formula & space group & expt. & method & result \\
\hline
ScPdCoIn & F-43m & - & HSE06 & lowest zone-center optical phonon frequency (negative if imaginary) 132.2 cm⁻¹ \\
silica & P6$_2$22 & SiO2 (amorphous, fused quartz): static permittivity 3.9 (at 1 MHz) & PBEsol & static dielectric constant ε$_0$ 5 \\
CoHfSnO$_6$ & P$\bar{3}$1c & - & r2SCAN+U+rVV10 & max. atomic moment 0.94 Bohr magnetons; magnetic polarization J 0.00 T; magnetic energy difference ΔE = E$_{other}$ − E$_{FM}$ (lowest-energy other order) -1 meV per magnetic atom \\
CoGeOSe & Pca2$_1$ & - & r2SCAN & distance to the convex hull 234 meV per atom; energy of cohesion 4.12 eV atom⁻¹; mass per unit volume 5.03 g cm⁻³ \\